DFT results

formula & space group & system & theory & remark & result \\
\hline
tetragonal CsNaOsO$_4$ & I$\bar{4}$, no. 82 & - & DFT (PBEsol) & - & K$_0$ 16 GPa \\
Sm(0001) [P6$_3$/mmc]/GaN(10$\bar{1}$0) [P6$_3$mc], coincidence cell 3 & - & - & r2SCAN+rVV10 with HSE06 band edges & this method failed a lab check: a barrier's change between two metals on one substrate; 4f levels left out & Φ$_{Bn}$ 0.661 eV; Φ$_{Bp}$ 2.54 eV \\
tetragonal ZnAl$_2$GeN$_4$ & I$\bar{4}$2m, no. 121 & substitutional Ni on the Zn site (Ni$_{\mathrm{Zn}}$) & r2SCAN with HSE06 band edges & further charges may be stable & (+/0) donor level above the valence band 1.43 eV; donor ionization energy (+/0) 2.80 eV; acceptor ionization energy (0/-) 3.47 eV; (0/-) acceptor level below the conduction band 0.76 eV \\
orthorhombic Y$_2$Pd$_4$Ga$_5$ & Fmmm, no. 69 & - & DFT (r2SCAN) & - & CIE L* 78; CIELAB a* 0.00; CIELAB yellow-blue coordinate b* 7; C* value in CIELAB color space 7 \\
monoclinic YAg(CO$_3$)$_2$ & C2/c, no. 15 & - & r2SCAN shifted to the HSE06 gap & - & refractive index along the b axis at 589 nm 1.71; 589 nm refractive index for polarization 6° off the c-axis 1.76; 589 nm index of refraction with vibration direction approximately normal to (100) 1.82 \\
LiTi3S6 & P-3m1 & - & r2SCAN+rVV10 & - & ω$_p$ 2.37 eV; square root of the mean-square Fermi velocity 3.30 ×10⁵ m/s; ρλ 29.7 ×10⁻¹⁶ Ω m²; lowest free-carrier plasma energy 0.55 eV; ħω_p (max) 2.88 eV; best-axis ρλ 20.2 ×10⁻¹⁶ Ω m² \\
orthorhombic Ca$_2$PdIrIn & Pmmn, no. 59 & Pmmn order with 0% unlike pairs & DFT (PBEsol) & - & formation energy -0.56 eV/atom \\
tetragonal Mg$_5$RhPd$_5$Pb & I$\bar{4}$m2, no. 119 & - & DFT (r2SCAN) & - & K$_0$ 110 GPa \\
hexagonal Mg$_2$LaZnP$_3$ & P6$_3$/mmc, no. 194 & - & DFT (PBEsol) & - & Debye temperature derived from elastic moduli 366.2 K \\
tetragonal MgV$_2$Ga$_4$ & I4/mmm, no. 139 & - & DFT (r2SCAN) & - & net magnetization 0.00 μB per atom \\
Hf2SnC MAX phase & P63/mmc & - & DFT (r2SCAN) & - & net magnetization 0.00 μB per atom \\
rhombohedral AcGa$_3$(BO$_3$)$_4$ & R32, no. 155 & - & r2SCAN shifted to the HSE06 gap & - & E$_{onset}$ (direct absorption, α = 1/μm) 6.78 eV; calculated E$_{onset}$ − E$_g$ 0.54 eV; E$_{onset}$ (direct absorption, α = 10/μm) 7.59 eV; linear absorption coefficient (direct transitions, 589 nm) 0.00 per μm; ideal PCE at 0.5 μm absorber thickness (direct transitions only) 0.0 % \\